Calculated properties

According to r2SCAN, CoAg$_{3}$Al$_{3}$ (space group #160) (remark: another spin order may be lower) has a net magnetic moment of 1.63 μB per formula unit.

According to PBE+U, CaMnF$_{4}$ (space group #140) has a total spin moment per formula unit of 0.00 μB.

At the r2SCAN+U level, KNiO$_{2}$ (space group #164) (remark: the magnetic order is undecided) shows a total magnetic moment of 1.0 μB per formula unit.

According to rSCAN, CrAl (space group #221) (remark: not the ground state) has a total magnetic moment of 2.85 μB per formula unit.

At the r2SCAN+rVV10 level, Cu$_{2}$Sn$_{3}$SiN$_{4}$ (space group #143) shows a total spin moment of 0.00 μB/formula unit.

According to r2SCAN, MnFe$_{2}$Sn$_{3}$ (space group #65) has a total spin moment of 7.65 μB per formula unit.

According to PBEsol, Ni9Al2Ge (space group P4/mmm) (remark: doubtful; another spin order may be lower) has a magnetic moment of 1.52 μB/formula unit.

According to r2SCAN, TiNi$_{4}$Si (space group #65) has a net moment per formula unit of 0.00 μB.

According to r2SCAN0, GdRh$_{2}$ (space group #227) has a net moment of 6.8 μB/formula unit.

At the MS0 level, Co$_{2}$Ni$_{3}$Cu (space group #123) shows a net magnetic moment of 5.72 μB per formula unit.

According to r2SCAN, LuAgS$_{2}$ (space group #166) has a magnetic moment per formula unit of 0.00 μB.

According to BLYP, Hf$_{5}$Mn$_{4}$Ga (space group #123) (remark: other calculations of this phase find no net moment) has a net moment per formula unit of 2.15 μB.

At the r2SCAN level, BiMg$_{2}$ScMo$_{6}$O$_{24}$ (space group #4) shows a M$_{tot}$ of 0.00 μB per formula unit.

According to r2SCAN, TiV$_{3}$ (space group #129) has a net magnetic moment of 0.00 μB per formula unit.

According to r2SCAN+rVV10, Ba3B2N4 (space group P212121) has a magnetic moment of 0.00 μB/formula unit.

At the r2SCAN level, KCuTiSe$_{2}$S (space group #63) shows a M$_{tot}$ of 0.00 μB per formula unit.

At the PBEsol+SOC level, YFe2Ge2 (space group I4/mmm) shows a M$_{tot}$ of 1.04 μB per formula unit.

At the r2SCAN level, Zr$_{3}$Nb$_{11}$C$_{4}$ (space group #99) shows a total spin moment of 0.00 μB per formula unit.

According to r2SCAN+rVV10, K$_{2}$PaSe$_{3}$ (space group #12) has a total magnetic moment of 0.00 μB/formula unit.

At the MS0 level, V$_{2}$NbFe (space group #123) (remark: doubtful) shows a magnetic moment of 0.48 μB/formula unit.

At the r2SCAN level, V$_{6}$MnFe (space group #139) shows a total magnetic moment of 0.00 μB per formula unit.

At the r2SCAN level, Zr$_{35}$Ti$_{36}$RhAl$_{36}$ (space group #166) (remark: the magnetic order is undecided) shows a total spin moment of 0.81 μB/formula unit.

According to PBEsol, Ga$_{2}$V$_{2}$O$_{7}$ (space group #12) (remark: another spin order may be lower) has a net magnetic moment of 2.00 μB per formula unit.

At the mBJ level, La$_{2}$ScFeO$_{6}$ (space group #148) (remark: other calculations of this phase find no net moment) shows a total magnetic moment per formula unit of 5.0 μB.